Mn3GaN [Pm-3m] by r2SCAN meta-GGA -> magnetic moment 3.48 μB/formula unit
Si2H4Cl3 [P1] by PBE+D3 -> net magnetic moment 0.00 μB per formula unit
Sr2AgAuCo2Si4 [C222] by PBEsol+SOC (remark: another spin order may be lower) -> magnetic moment 2.34 μB/formula unit
Mg2Mn6Pt4Si [Fd-3m] by DFT (PBE) -> magnetic moment 0.00 μB/formula unit